Calculated properties

compound	symmetry	case	theory	remark	result
Na2O4RbTa	I-42m	-	r²SCAN + spin-orbit coupling	-	r²SCAN energy gap with spin-orbit interaction 4.60 eV
ordered MgBr0.5Cl1.5	R-3m	V_Cl, growth conditions giving the lowest defect formation energy	r²SCAN+rVV10 with HSE06 band edges	further charges may be stable	formation energy with the Fermi level at midgap 0.38 eV
VO2	Pmma	-	HSE06	-	highest magnetic moment on any atom 0.82 μB; saturation magnetic polarisation Js 0.40 T; FM stabilisation energy against the most favourable competing order 3 meV per magnetic atom
Pd8In2Bi	P4/mmm	-	r²SCAN	-	palladium 4d occupation number per atom 9.4; palladium 4d band centre (filled states only, Fermi level at zero) -2.59 eV; indium 5s occupation number per atom 1.1; indium 5s band centre (filled states only, Fermi level at zero) -5.98 eV; indium 5p occupation number per atom 1.9; indium 5p band centre (filled states only, Fermi level at zero) -3.65 eV
AuSr2Zn2	C2/m	-	r²SCAN	-	volume per atom 27.5 Å³ per atom
BiNbO6Ti	P1	300 K	r²SCAN	-	a-axis lattice thermal conductivity of a single 100 nm grain 1.7 W/(m·K); intragranular κ_lat along the b axis (grain size 100 nm) 1.6 W/(m·K); c-axis lattice thermal conductivity of a single 100 nm grain 2.2 W/(m·K)
amorphous As36Se64	-	-	r²SCAN+rVV10	a learned potential made the glass; this method failed its lab check; its conductivities tend to be low	thermal conductivity (Allen-Feldman, 100 K) 0.134 W/(m·K); thermal conductivity (Allen-Feldman, 150 K) 0.143 W/(m·K); thermal conductivity (Allen-Feldman, 200 K) 0.147 W/(m·K); thermal conductivity (Allen-Feldman, 250 K) 0.149 W/(m·K); thermal conductivity (Allen-Feldman, 400 K) 0.151 W/(m·K); thermal conductivity (Allen-Feldman, 500 K) 0.152 W/(m·K)
BaF5In	Immm	-	r²SCAN	-	effective electron mass in the a direction 0.58 m0; electron effective mass along c 0.64 m0; electron effective mass along [010] 0.68 m0
HgBiSb	C2/m	-	r²SCAN+rVV10	-	density 9.72 g/cm3; energy relative to competing phases 61 meV/atom; atomisation energy per atom 1.98 eV atom⁻¹; total density of states (TDOS) at EF 0.22 per eV per atom
Cu2InAlSe4	I-4	+1.5% biaxial strain in the (001) plane, other dimensions held	SevenNet-l3i5+D3(BJ) (machine-learned potential)	without LO-TO splitting	highest-frequency Γ mode without LO–TO splitting 333 cm-1
F6NiTl	P-1	-	HSE06	-	calculated energy gap 2.78 eV
InNi2RhSc4	R-3m	-	r²SCAN	-	calculated energy gap 0.00 eV
ureyite (CrNaO6Si2)	-	-	revPBE	-	elastic stiffness coefficient c33 257 GPa; elastic stiffness coefficient c44 65.0 GPa; elastic stiffness coefficient c66 85.4 GPa
Fe3Sc2W	P6_3/mmc	-	r²SCAN + spin-orbit coupling	-	scandium orbital moment m_orb for S ∥ a 0.001 μB; iron orbital moment m_orb for S ∥ a 0.059 μB
Co2NaSe2	I4/mmm	double counting: fixed, bands: pbesol, kelvin: 600	PBEsol+DMFT at 600 K with a fixed double counting	-	share of the density of states projected onto magnetic ions at the poorer gap edge in dynamical mean-field theory (0 if there is no gap or a wide band sets it) 0.00 %
CY3	R-3m	(11-20)-oriented surface, slab thickness = 8.9 Å	optB88-vdW	doubtful: it includes the strain energy of another functional's geometry	E_surf 1.27 J m-2
BrCdClFK	Cm	-	r²SCAN	-	electron effective mass m* 0.45 m0
Hf3AlN	Cmcm	(130) surface	r²SCAN	-	E_surf 1.95 J m-2
ordered Hf0.5Zr0.5Rh	Amm2	-	r²SCAN	-	average interband dielectric loss factor ε″ over the 800–2500 nm band 32
ordered Mg0.2Zn0.8Te	I-4	-	LDA	-	electron effective mass m* 0.09 m0
pseudobrookite Fe2O5Ti	-	(010)-oriented surface	r²SCAN	-	E_surf 0.93 J m-2
C2CuGaNb4	P-6m2	-	r²SCAN	-	imaginary part of the interband dielectric function at 0.5 eV 37; imaginary part of the interband dielectric function at 0.75 eV 42; imaginary part of the interband dielectric function at 1 eV 67; imaginary part of the interband dielectric function at 1.25 eV 40; imaginary part of the interband dielectric function at 1.5 eV 27; imaginary part of the interband dielectric function at 2 eV 15
smirnite (Bi2O5Te)	-	Bi_Te, growth conditions giving the lowest defect formation energy	r²SCAN+rVV10 with HSE06 band edges	further charges may be stable	energy of formation for net charge -1 with the electron chemical potential at the VBM 2.33 eV
K4LaTb3Se8	R-3m	-	r²SCAN+rVV10 shifted to the HSE06 gap	4f levels left out	calculated onset energy in excess of the band gap Eg 0.55 eV; direct absorption onset at α = 10 μm⁻¹ 3.50 eV; direct absorption coefficient at 589 nm 0.00 per μm; maximum theoretical PV efficiency for a 0.5-micrometer-thick absorber (direct absorption only) 2.0 %
AuLu2	Pnma	-	r²SCAN	-	average Bader volume of Lu 17.5 Å3; average Bader volume of Au 37.6 Å3
La3Pd3Au	C2/m	-	r²SCAN	-	DOS(EF) (with SOC) 0.69 per eV per atom
PbSnxTi1−xO3 (x = 0.5)/KTaO3 interface on a (001) KTaO3 substrate	-	-	a dielectric-dependent hybrid + spin-orbit coupling	-	barrier height for holes going from PbSn0.5Ti0.5O3 to KTaO3 0.827 eV; calculated energy gap of PbSn0.5Ti0.5O3 3.253 eV; calculated energy gap of KTaO3 3.775 eV
As4Hf2NiPd3Ti	Pm	-	r²SCAN	-	Ni NQCC (absolute value) 3.92 MHz; highest Ni NQR frequency 2.00 MHz
Mn5NbTi4	P4/mmm	-	r²SCAN	-	DOS at the Fermi level 0.75 per eV per atom
O5PV	P3m1	ISPIN = 1	r²SCAN	-	density 2.64 g/cm3; atomisation energy per atom 5.29 eV atom⁻¹
AsMnS4	C2/m	-	rev-vdW-DF2	-	volume per atom 18.9 Å³ per atom
As2Mg4O	I4/mmm	-	r²SCAN shifted to the HSE06 gap	-	refractive index in the long-wavelength limit 2.82; high-frequency dielectric constant ε∞ 7.95; real part of the complex refractive index at 589 nm 3.11; long-wavelength birefringence 0.011; Δn(589 nm) 0.006; direct absorption onset at α = 1 μm⁻¹ 2.72 eV